Computed values

| Compound | Symmetry | Method | Cell volume V (hexagonal axes) [Å³] | Number of atoms in the cell |
|---|---|---|---|---|
| BiKSeTe | No. 160 | PET-OMAD-S (machine-learned potential) | 394.4 | 12 |